Computed values

crystal	symmetry	system	functional	remark	result	experiment
Au4Ag(110) slab	No. 12	3.4 Å thick	r2SCAN meta-GGA	-	average nearest-neighbor distance ⟨dNN⟩ 2.703 angstrom; slab thickness between the outermost nuclei 2.580 angstrom; minimum atomic pair distance r_min 2.694 angstrom	-
BiInSe2	No. 160	-	r2SCAN+rVV10	-	calculated bandgap 0.53 eV	-
cuspidine-type Pr4Ga2O9	-	gallium self-interstitial	r2SCAN with HSE06 band edges	further charges may be stable	zero-phonon line for electron capture in charge state +2 2.63 eV; lattice reorganization energy λ (e⁻ capture, initial q = +2) 1.16 eV; peak emission energy Eem for electron capture at charge +2 (if radiative) 1.47 eV; emission bandwidth at 300 K for electron capture by a center of charge +2 0.68 eV	-
Ca3Mg(CO3)4	P21	-	r2SCAN meta-GGA	-	volume per atom 11.6 A^3/atom	-
Y2AgAl	No. 123	-	r2SCAN meta-GGA	-	real part of the dielectric function at 633 nm -3.8; ε″(633 nm) 23	-
Pd2PtAgB	No. 123	-	r2SCAN meta-GGA	-	heat of formation -0.19 eV/atom	-
Ca4InSnN2	No. 38	-	r2SCAN meta-GGA	-	electronic density of states N(EF) with SO coupling 0.19 per eV per atom	-
Li2MnF5	No. 15	-	r2SCAN+U	-	Mn–F nearest-neighbor distance 1.86 angstrom; Li–F nearest-neighbor distance 1.88 angstrom	-
Sc3AgGa2	No. 164	-	r2SCAN meta-GGA	-	400–700 nm absorption cross section per volume of a sphere in water in the small-particle limit 16 μm²/μm³; 700–1350 nm absorption cross section per volume of a sphere in water in the small-particle limit 5.3 μm²/μm³	-
Ca4NiAu	No. 15	-	r2SCAN meta-GGA	-	volumetric mass density 4.04 g cm⁻³	-
CaHgGe	No. 194	-	GGA-PBEsol	-	calculated bandgap 0.00 eV	-
K2SiAsP	No. 46	-0.8% uniaxial deformation along [001]	r2SCAN50	-	calculated bandgap 4.03 eV	-
LiNb3O8	No. 14	at T = 300 K	r2SCAN meta-GGA	-	frequency below which phonons contribute 50% of κL in 100 nm grains 66 cm^-1; frequency below which phonons contribute 90% of κL in 100 nm grains 180 cm^-1	-
TiTe2	No. 166	-	r2SCAN+rVV10	-	reflectance (λ = 450 nm) 34 %; reflectance (λ = 550 nm) 35 %; reflectance (λ = 633 nm) 28 %; reflectance (λ = 650 nm) 28 %	-
NaZn2BO4	No. 121	-	HSE06 hybrid DFT	-	calculated direct gap Eg^dir 4.56 eV; calculated band gap including spin-orbit coupling 4.37 eV	-
Cu3Ti-type Cu3Sn	-	-	vdW-DF2	doubtful: it relaxed to a cell whose proportions differ from the given one's by over 8%	heat of formation 0.11 eV/atom	formation enthalpy -32.8 kJ/mol, or -0.085 eV/atom (orthorhombic Cu3Ti type)
a-Al0.6B0.4O1.5/GaN gate stack	-	-	r2SCAN with hybrid band edges	a learned potential made the glass	valence band offset (barrier for holes) 1.738 eV	-
Ca2As2O7	No. 2	-	HSE06 hybrid DFT	-	calculated direct gap Eg^dir 5.66 eV; calculated band gap including spin-orbit coupling 5.54 eV	-
VSb(PO4)2	No. 11	-	r2SCAN+U	-	largest phonon frequency in the Brillouin zone 1295 cm^-1; highest Γ-point LO phonon wavenumber 1293 cm^-1; arithmetic mean of the phonon frequencies 478 cm^-1; equivalent Debye temperature for the first phonon frequency moment 917 K; largest frequency gap in the phonon band structure 175 cm^-1; E_ZPE 88.9 meV/atom	-
Hf2Cr3Mn	No. 166	+2.4% uniaxial deformation along [11-20]	r2SCAN meta-GGA	without LO-TO splitting	highest Γ-point phonon frequency 346 cm^-1	-
BaTe2	C2/m	-	r2SCAN+rVV10	-	ionisation energy of the monolayer 4.49 eV; electron affinity (EA) of a single layer 3.03 eV; overall nucleus-to-nucleus thickness of the 2D sheet 2.78 angstrom; repeat distance per layer in the bulk 5.52 angstrom; nearest atom-pair distance across the interlayer gap 3.71 angstrom	-
Ni2VGe	No. 194	double counting: fixed, bands: r2scan, kelvin: 600	r2SCAN+DMFT at 600 K with a fixed double counting, paramagnetic	-	band gap of the paramagnetic state from DMFT 0.0 eV; DMFT mass enhancement 1.39; Sommerfeld parameter γ per f.u. in dynamical mean-field theory (DMFT) 11.8 mJ/(mol K²); largest long-time local moment (z component, paramagnetic DMFT) 0.40 μ_B; largest unscreened (instantaneous) local moment along one axis within DMFT 1.97 μ_B	-
BaFe(BO3)2	P-1	-	r2SCAN+U	-	Vzz at the Ba nucleus -8.32 ×10²¹ V/m²; ηQ(Ba) 0.49; magnitude of the Ba quadrupole coupling constant 47.5 MHz; highest ν_NQR(Ba) 24.6 MHz; Vzz at the Fe nucleus 1.22 ×10²¹ V/m²; ηQ(Fe) 0.65	-
MgHf2In5	No. 55	-	r2SCAN meta-GGA	-	average interband ε₂ between 800 and 2500 nm 34	-